## scandium gallium sulfide (Sc4GaS3) [I4/mmm], (100)-oriented surface
DFT (r2SCAN) results
surface energy: 0.7 J/m2

## SrCaLaBiO6 [P21], (010) surface
DFT (r2SCAN) results
remark: may be polar
surface energy: 1.1 J/m2

## Sc-Au-Zn compound ScAu2Zn [Fm-3m], (111)-oriented surface
DFT (r2SCAN) results
surface energy: 1.2 J/m2

## copper oxide (Cu2O3) [Fdd2], (111)-oriented surface
DFT (r2SCAN) results
remark: may be polar
surface energy: 0.8 J/m2

## tungsten cobalt boride (W3CoB3) [Cmcm], (001)-oriented surface, a half-occupied layer of Co termination above WB
DFT (r2SCAN) results
surface energy: 3.9 J/m2

## copper magnesium zinc telluride (CuMgZnTe3) [C2/m], (001)-oriented surface
r²SCAN+rVV10 results
surface energy: 0.3 J/m2

## antiperovskite Ba3SnO, (100)-oriented surface, a half-occupied layer of Ba2O termination above BaSn
r²SCAN+rVV10 results
surface energy: 0.7 J/m2

## calcium indium oxide (Ca6In2O) [Fm-3m], (110)-oriented surface, 2 Ca termination above Ca2In2O
DFT (r2SCAN) results
surface energy: 0.9 J/m2